At the r²SCAN level, Ba3Zn2In3 intermetallic (Cmcm) shows an ε″ (interband, 0.5 eV) of 40, an ε″ (interband, 0.75 eV) of 27, an ε″ (interband, 1 eV) of 23, an ε″ (interband, 1.25 eV) of 21, an ε″ (interband, 1.5 eV) of 21 and an ε″ (interband, 2 eV) of 14.
According to r²SCAN, Cu3GeSe2S2 (C2) has an ε″ (interband, 0.5 eV) of 21, an ε″ (interband, 0.75 eV) of 6.3, an ε″ (interband, 1 eV) of 3.1, an ε″ (interband, 1.25 eV) of 1.5, an ε″ (interband, 1.5 eV) of 1.1 and an ε″ (interband, 2 eV) of 4.6.
At the r²SCAN level, Zr2RhCu (P21/m) shows an ε″ (interband, 0.5 eV) of 68, an ε″ (interband, 0.75 eV) of 54, an ε″ (interband, 1 eV) of 43, an ε″ (interband, 1.25 eV) of 33, an ε″ (interband, 1.5 eV) of 27 and an ε″ (interband, 2 eV) of 19.
According to r²SCAN, MgSn4 intermetallic (I4/mmm) has an ε″ (interband, 3 eV) of 19 and an ε″ (interband, 5 eV) of 4.3.
According to r²SCAN, Ni3Pt intermetallic (P6_3/mmc) has an ε″ (interband, 0.5 eV) of 90, an ε″ (interband, 0.75 eV) of 50, an ε″ (interband, 1 eV) of 38, an ε″ (interband, 1.25 eV) of 41, an ε″ (interband, 1.5 eV) of 37 and an ε″ (interband, 2 eV) of 20.
According to r²SCAN, LaOs4Sb12 (lanthanum osmium antimonide) (Im-3) has an ε″ (interband, 3 eV) of 23 and an ε″ (interband, 5 eV) of 13.
According to r²SCAN, TiVB3 (titanium vanadium boride) (Cmcm) has an ε″ (interband, 0.5 eV) of 70, an ε″ (interband, 0.75 eV) of 52, an ε″ (interband, 1 eV) of 39, an ε″ (interband, 1.25 eV) of 32, an ε″ (interband, 1.5 eV) of 28 and an ε″ (interband, 2 eV) of 22.
According to r²SCAN, Ca3Pd2In9 intermetallic (Immm) has an ε″ (interband, 0.5 eV) of 38, an ε″ (interband, 0.75 eV) of 41, an ε″ (interband, 1 eV) of 35, an ε″ (interband, 1.25 eV) of 48, an ε″ (interband, 1.5 eV) of 34 and an ε″ (interband, 2 eV) of 21.
At the r²SCAN level, Ru3Zn intermetallic (P-6m2) shows an ε″ (interband, 0.5 eV) of 28, an ε″ (interband, 0.75 eV) of 49, an ε″ (interband, 1 eV) of 83, an ε″ (interband, 1.25 eV) of 71, an ε″ (interband, 1.5 eV) of 58 and an ε″ (interband, 2 eV) of 56.
At the r²SCAN level, Sr2Pd5Pt5 (Pmmm) shows an ε″ (interband, 3 eV) of 10 and an ε″ (interband, 5 eV) of 4.3.
At the r²SCAN level, YSc2ZrAs4 (P2/m) shows an ε″ (interband, 3 eV) of 11 and an ε″ (interband, 5 eV) of 8.6.
At the r²SCAN level, LaCo2Al5 intermetallic (Immm) shows an ε″ (interband, 3 eV) of 16 and an ε″ (interband, 5 eV) of 10.
According to r²SCAN, La6Mg23Te (lanthanum magnesium telluride) (Fm-3m) has an ε″ (interband, 3 eV) of 9.1 and an ε″ (interband, 5 eV) of 3.1.
At the r²SCAN level, Ca4Ag3Ga intermetallic (Pmm2) shows an ε″ (interband, 3 eV) of 4.2 and an ε″ (interband, 5 eV) of 3.4.
At the r²SCAN level, Ti2Co3 intermetallic (I4/mmm) shows an ε″ (interband, 0.5 eV) of 33, an ε″ (interband, 0.75 eV) of 31, an ε″ (interband, 1 eV) of 23, an ε″ (interband, 1.25 eV) of 20, an ε″ (interband, 1.5 eV) of 18 and an ε″ (interband, 2 eV) of 22.
At the r²SCAN level, Sc6ZnP2Se3 (C2/m) shows an ε″ (interband, 0.5 eV) of 53, an ε″ (interband, 0.75 eV) of 30, an ε″ (interband, 1 eV) of 23, an ε″ (interband, 1.25 eV) of 16, an ε″ (interband, 1.5 eV) of 11 and an ε″ (interband, 2 eV) of 7.2.